Task: estimate the PET-MAD-S 1.6 (machine-learned potential) result for AlBN2 (No. 29).
Answer: cell volume V 125.1 Å³, number of formula units Z 4 and volume per atom 7.816 Å³